Simulation summary

BaCu3PaSe5 (space group No. 12)
functional: DFT-r2SCAN
volume of the conventional unit cell (40 atoms): 999.2 Å³
volume per atom: 24.98 Å³

BeCd4S2Te3 (space group No. 160)
functional: LDA+U
unit-cell volume (hexagonal axes, Z = 3): 803.1 Å³

PbI2 (space group No. 123)
functional: DFT-PBE
conventional cell volume: 139.6 Å³
number of atoms in the cell: 3

BaCa6Mg6 (space group No. 160)
functional: DFT-r2SCAN
cell volume V (hexagonal axes): 1314 Å³
number of formula units Z: 3

MgZn3O4 (space group Cm)
functional: DFT-PBEsol
unit cell volume: 189.7 Å³
number of formula units Z: 2

Ti4CoNi3Si4 (space group No. 6)
functional: DFT-PBEsol
cell volume: 153.0 Å³
number of formula units Z: 1

Ca3Mg2Zn9 (space group No. 71)
functional: DFT-r2SCAN
volume of the unit cell: 537.6 Å³
number of atoms in the cell: 28

LuNi4Ga2Al (space group No. 166)
functional: DFT-r2SCAN
conventional cell volume (hexagonal axes): 329.6 Å³
number of formula units Z: 3

Ca3HgZn2Te6 (space group No. 156)
functional: DFT-PBEsol
conventional cell volume: 430.3 Å³
number of formula units Z: 1
volume per atom: 35.85 Å³

K3SbSe4 (space group No. 161)
functional: DFT-PBEsol
unit cell volume (hexagonal axes, 48 atoms): 1512 Å³

MgBe2Se3 (space group Cmc21)
functional: r2SCAN+rVV10
unit cell volume: 472.6 Å³
number of atoms in the cell: 24

BaNiGe2 (space group No. 63)
functional: SevenNet-l3i5 (machine-learned potential)
volume of the conventional unit cell: 354.5 Å³
number of atoms in the cell: 16

Te (space group P3121)
functional: DFT-r2SCAN
volume of the unit cell (3 atoms): 107.1 Å³
volume per atom: 35.70 Å³

YSc2AlC (space group No. 123)
functional: MACE-MPA-0 (machine-learned potential)
volume of the conventional unit cell: 98.61 Å³
number of atoms in the cell: 5

ordered Sn0.5Ge0.5O2 (space group No. 65)
functional: DFT-PBEsol
volume of the conventional unit cell (12 atoms): 129.4 Å³

HfSe (space group No. 187)
functional: DFT-PBEsol
volume of the conventional unit cell (2 atoms): 37.67 Å³

CdGe2Br6 (space group P-3m1)
functional: rev-vdW-DF2
conventional cell volume (9 atoms): 264.7 Å³

NiCo(CN2)2 (space group No. 187)
functional: r2SCAN+rVV10
conventional cell volume: 157.6 Å³
number of atoms in the cell: 16

CsNa4Cu (space group I4/mcm)
functional: DFT-r2SCAN
cell volume V (24 atoms): 1040 Å³

K2TeBrF6 (space group No. 225)
functional: DFT-PBEsol
volume of the conventional unit cell: 937.1 Å³
number of formula units Z: 4

Hg2SeTe (space group No. 156)
functional: PET-OMat-S (machine-learned potential)
unit-cell volume: 135.6 Å³
number of formula units Z: 1

Ba2Mg2P2O (space group I4/mmm)
functional: MACE-MPA-0 (machine-learned potential)
volume of the unit cell: 311.0 Å³
number of formula units Z: 2

Zn4As2IBr (space group No. 82)
functional: SevenNet-0 (machine-learned potential)
cell volume: 445.7 Å³
number of formula units Z: 2
volume per atom: 27.86 Å³

NaLiZrF6 (space group No. 149)
functional: PET-MAD-S 1.6 (machine-learned potential)
unit cell volume (Z = 1): 111.1 Å³
volume per atom: 12.35 Å³